HSE06 run on Ca2V3O8 (C2/m), (100) surface, ending in Ca over 4 O, from the bulk band edges finished: surface ionisation energy = 3.46 eV
r2SCAN run on Mg4HgS5 (R3m) finished: B/G = 3.08, longitudinal speed of sound = 5.11 km/s, transverse sound velocity = 2.43 km/s, v_m = 2.74 km/s, Debye temp. = 285 K, minimal lattice thermal conductivity (k_min) = 0.68 W m⁻¹ K⁻¹
r2SCANh run on Ta₄Sr₅O₁₅ (P3̄m1) (remark: without LO-TO splitting) finished: top zone-centre optical mode = 915 cm-1
r2SCAN run on Ag7In4Ga (C2/m) finished: gallium 4s occupation number per atom = 1.4, barycentre of the filled part of the Ga 4s band referenced to the Fermi energy = -6.37 eV, gallium 4p occupation number per atom = 2.2, barycentre of the filled part of the Ga 4p band referenced to the Fermi energy = -3.64 eV
r2SCAN run on Ti2PbC (P63/mmc), (10-10) surface, ending in Pb (out of Ti2Pb) over 2 Ti (out of Ti2Pb) and 2 C finished: work function φ = 3.72 eV
r2SCAN run on (101̄4)-oriented rhombohedral sodium azide surface, N termination above NaN finished: N surface-atom displacement along the outward normal, referenced to the slab center = -0.33 Å
r2SCAN+U run on Cd₃Cu₉O₁₆ (P4̄) finished: mean atomic volume = 10.4 A^3/atom
r2SCAN run on MoNiIr2 (I4/mmm) finished: avg. Bader charge (Mo) = 1.14 e, avg. Bader charge (Ni) = 0.09 e, avg. Bader charge (Ir) = -0.62 e
r2SCAN run on Zn₂PdMn (Fm3̄m) finished: NN Mn–Zn separation = 2.63 Å, NN Pd–Zn separation = 2.63 Å
HSE06 run on Zr2W (C2/m) finished: calculated band-gap energy = 0.00 eV
r2SCAN+rVV10 run on Na2CaRuCl8 (P2/m) finished: formation energy relative to the convex hull = 64 meV atom⁻¹, atomisation energy per atom = 3.50 eV per atom, crystallographic density D_x = 2.62 g/cm^3
r2SCAN run on RuFeZr₂ (Fm3̄m) finished: total magnetic moment per atom = 0.00 μB per atom
r2SCAN + spin-orbit coupling run on Zn2Si2As3P (C2), holes finished: peak thermoelectric power factor per relaxation time at 300 K = 11 ×10¹⁰ W/(m K² s), peak thermoelectric power factor per relaxation time at 600 K = 39 ×10¹⁰ W/(m K² s), peak thermoelectric power factor per relaxation time at 900 K = 72 ×10¹⁰ W/(m K² s)
r2SCAN run on Zn₁₁ScSi (C2/m) finished: colour parameter L* = 87, color coordinate a* = -1, color parameter b* = -1, CIE 1976 a,b chroma = 1
r2SCAN run on (1 1 0)-oriented Zn₃P₂S₈ surface (C2) finished: surface energy σ = 0.17 J/m²
HSE06 run on U₂LiRb₂S₆ (C2/m) finished: calculated band-gap energy = 0.57 eV